{"formula": "MoSSe", "sg": "Pnnm", "case": "two-dimensional crystal, 1 layer thick", "xc": "r2SCAN+rVV10", "CBM depth below vacuum [eV]": 4.01}
{"formula": "GaZn₅", "sg": "P6̄m2", "xc": "PBEsol", "average volume per atom [Å3/atom]": 14.7}
{"formula": "pyrochlore Y2Ge2O7", "sg": "Fd-3m", "case": "interstitial Ge", "xc": "DD-RSH-CAM", "remark": "further charges may be stable", "transition level (+2/+4) above E_v [eV]": 3.98, "transition level (+2/+4) below E_c [eV]": 2.58, "transition level (0/+2) above E_v [eV]": 5.06, "transition level (0/+2) below E_c [eV]": 1.50}
{"formula": "Co2Si", "sg": "Fm-3m", "case": "-1% biaxial strain in the (001) plane", "xc": "PBEsol+DMFT", "largest persistent d-electron local moment in the paramagnet [μ_B]": 0.263, "max. instantaneous d moment [μ_B]": 1.383, "m*/m_band": 1.542}
{"formula": "Ho2Ni12P7", "sg": "P-6", "xc": "r²SCAN", "average volume per atom [Å3/atom]": 12.1}
{"formula": "C₇H₆BNO₂", "sg": "P2₁/c", "xc": "HSE06", "calculated E_g [eV]": 4.38}
{"formula": "La2YIr", "sg": "Pnma", "case": "wavelength: 633, thickness: 10", "xc": "PBEsol, from the optical spectrum", "free-carrier plasma energy [eV]": 2.23}
{"formula": "Er₃Rh₃Ga₈", "sg": "Immm", "xc": "r²SCAN", "C11 [GPa]": 185, "C12 [GPa]": 77.9, "C13 [GPa]": 70.2, "C22 [GPa]": 156, "C23 [GPa]": 81.0, "C33 [GPa]": 171}
{"formula": "Fm-3m CoSi2(110) on Ia-3 Lu2O3(110)", "xc": "r2SCAN+rVV10", "remark": "this method failed a lab check: work of separation", "work of separation per unit area [J/m^2]": 1.57}
{"formula": "Ni₂Te₃O₈", "sg": "C2/c", "xc": "r2SCAN+U", "phonon free energy F_ph(50 K) [meV per atom]": 63, "phonon free energy F_ph(100 K) [meV per atom]": 61, "phonon free energy F_ph(200 K) [meV per atom]": 51, "phonon free energy F_ph(298 K) [meV per atom]": 33, "phonon free energy F_ph(600 K) [meV per atom]": -59, "phonon free energy F_ph(1000 K) [meV per atom]": -236}
{"formula": "Li₄Ca₃Si₂N₆", "sg": "C2/m", "xc": "r²SCAN", "average volume per atom [Å3/atom]": 11.2}
{"formula": "BaSe₃", "sg": "P4̄2₁m", "xc": "r2SCAN with spin–orbit coupling", "remark": "The undoped crystal's own electrons and holes change the coefficient by 10 μV/K or more up to 10¹⁸ per cm³ at 900 K, and the second set's often at heavier doping and lower temperature too. Those values hang on the gap, and on giving electrons and holes the same relaxation time. r2SCAN usually makes a gap too narrow. HSE06 gives these bands a gap of 1.85 eV", "undoped thermopower at 900 K with ∇T along a [μV/K]": -369, "S_c (undoped, 900 K) [μV/K]": -522}
{"formula": "InAl2B2As5", "sg": "R3m", "case": "(11-20) surface, 3.8 Å film", "xc": "HSE06", "surface IP [eV]": 5.88}
{"formula": "Zr₃Ag₂PdAl₃", "sg": "P6̄2m", "xc": "SevenNet-l3i5 (machine-learned potential)", "frequency of the lowest Γ-point optical mode (negative values denote imaginary frequencies) [1/cm]": 76.71}
{"formula": "TiNi₉Si₂", "sg": "P4/mmm", "xc": "r²SCAN", "compression modulus [GPa]": 231}
{"formula": "In3Ga2N5", "sg": "I-4m2", "xc": "LDA", "remark": "doubtful: the gap is so narrow that the bands may be inverted", "hole eff. mass (directional harmonic avg.) [m_0]": 0.080}
{"formula": "Ca2ScPt3Si4", "sg": "P-4m2", "xc": "r²SCAN", "plasma energy [eV]": 4.21, "root-mean-square Fermi velocity [×10⁵ m/s]": 5.20, "resistivity–mean free path product (ρλ) [×10⁻¹⁶ Ω m²]": 15.1, "lowest plasma frequency ω_p [eV]": 3.13, "maximum plasma frequency [eV]": 4.66, "ρ_0λ along the best axis [×10⁻¹⁶ Ω m²]": 12.4}
{"formula": "Ag₃Bi₃TiS₈", "sg": "R3̄m", "xc": "HSE06", "calculated minimum vertical gap between the valence and conduction bands [eV]": 1.28, "calculated E_g^SOC [eV]": 0.87, "calculated smallest direct gap including spin–orbit coupling (SOC) [eV]": 1.05}
{"formula": "TiFe₂P₂", "sg": "P3̄m1", "xc": "r²SCAN", "largest spin magnetic moment in an atom-centered sphere [μ_B]": 1.90}
{"formula": "K₂ZrAs₂S₆", "sg": "P3̄", "xc": "r2SCAN+rVV10", "C15 [GPa]": 2.7}
{"formula": "Y₂ScInN₄", "sg": "Cmmm", "xc": "PBEsol", "hole eff. mass (directional harmonic avg.) [m_0]": 0.365, "G_Hill [GPa]": 116.5, "VRH Young's modulus [GPa]": 286.6, "ν (Hill average)": 0.230, "longitudinal sound velocity v_l (polycrystalline) [km s⁻¹]": 7.322}
{"formula": "Sc₅Sn₂Bi₂", "sg": "Cmce", "xc": "r²SCAN", "J_s [T]": 0.057, "spin polarization at E_F [%]": 69}
{"formula": "YNb3S6", "sg": "P63/mcm", "xc": "r²SCAN", "frequency of the strongest IR mode [1/cm]": 181, "integrated intensity of the strongest infrared absorption band [km/mol]": 334, "summed IR intensity ΣI_IR [km/mol]": 1395, "frequency of the highest polar LO mode [1/cm]": 427}
{"formula": "Ti3VCN", "sg": "Imm2", "xc": "PBEsol", "ΔH_f [eV atom⁻¹]": -1.00}